Computed values

Calculations on copper tungstate (CuWO4) (space group P-1, triclinic) with r²SCAN+U yield an E above hull of 45 meV atom⁻¹ and a volumetric mass density of 6.04 g/cc. As measured, CuWO4 (distorted wolframite, P-1) has a density of 7.79 g/cm³ (single crystal, X-ray density, X-ray diffraction). Calculations on nitrogen incorporated on the oxygen sublattice in silver permanganate (AgMnO4) (space group P2_1/c, monoclinic) (Wyck. 4e, frac. coords [0.42, 0.62, 0.84]) with r²SCAN with HSE06 band edges (remark: further charges may be stable) yield a (2+/1+) charge transition level above the VBM of 0.54 eV, a (2+/1+) charge transition level below the CBM of 0.90 eV, a (1+/1−) charge transition level above the VBM of 0.97 eV and a (1+/1−) charge transition level below the CBM of 0.46 eV. With r²SCAN shifted to the HSE06 gap, we obtain for AcSrON (space group P4/mmm, tetragonal) a refractive index perpendicular to the c axis at 589 nm of 2.59 and a refractive index along the c axis at 589 nm of 2.20. With r2SCAN, we obtain for CrMo (space group Pm-3m, cubic) a mean atoms-in-molecules (AIM) basin volume for Mo of 16.0 Å^3 and a mean atoms-in-molecules (AIM) basin volume for Cr of 11.4 Å^3. Calculations on TcI2Cl2 (space group Immm, orthorhombic) with r²SCAN with spin–orbit coupling yield an orbital magnetic moment of chlorine with spins along the b axis of 0.001 Bohr magnetons and a m_orb(Cl) for M ∥ a of 0.004 Bohr magnetons. With r2SCAN, we obtain for CuZnZr (space group P-6m2, hexagonal) a 300 K lattice-scattering resistivity in the basal plane of 85.26 μΩ-cm, an electron-phonon coupling parameter of 0.840 and a 300 K electron mean free path of 2.501 nm. Calculations on free carriers (electrons) in alpha-tin selenide with PBEsol on HSE06 bands with spin–orbit coupling yield a drift mobility along the a axis at room temperature of 220 cm²/(V s), a carrier drift mobility in the b direction at room temperature of 450 cm²/(V s) and a drift mobility μc along c at room temperature of 410 cm²/(V s). With r²SCAN+U, we obtain for V2SbP3O12 (space group C2/c, monoclinic) a maximum integrated spin magnetization within an atomic sphere of 1.51 Bohr magnetons and an altermagnetic stabilisation energy, min E_other − min EAM of -0.4 meV per magnetic atom.